Simulation summary

formula & space group & theory & CBM effective mass [m₀] \\
\hline
monoclinic Cs3PmTm2Te6 & C2/m & r²SCAN+rVV10 & 0.46 \\
Sc2SbPO6 & R3m & DFT-PBEsol & 1.08 \\